| crystal | space group | functional | remark | result |
|---|---|---|---|---|
| alpha-cadmium diphosphide | - | DFT (r2SCAN) | - | net magnetic moment per formula unit 0.00 μB |
| InAsF6 | R-3 | r²SCAN+rVV10 | - | net moment per formula unit 0.00 μB |
| Co3Ge | Pm-3m | HLE17 | - | magnetic moment 4.69 μB per formula unit |
| ZrNi3B2 | P6/mmm | DFT (r2SCAN) | - | net moment 1.51 μB/formula unit |
| CdCl2-type cobaltous chloride | - | PBE+rVV10L | other calculations of this phase find no net moment | magnetic moment per formula unit 3.0 μB |
| Co2Te | Cmcm | HISS | - | total magnetic moment 3.84 μB per formula unit |
| Heusler Co2MnGa | Fm-3m | r²SCAN+SOC | - | magnetic moment per formula unit 4.38 μB |
| NiSrTeO6 | P312 | hybrid DFT (HSE06) | - | magnetic moment 0.00 μB/formula unit |
| Ca2ZrO3 | C2/m | DFT (r2SCAN) | - | net magnetic moment 0.00 μB per formula unit |
| RuSr2KO5 | Immm | hybrid DFT (HSE06) | not the ground state | total spin moment per formula unit 3.00 μB |
| hexagonal Laves phase Os2Ce | - | DFT (r2SCAN) | - | net magnetic moment 0.00 μB/formula unit |
| MgCoHf2 | F-43m | DFT (PBEsol) | another spin order may be lower | net magnetic moment per formula unit 0.97 μB |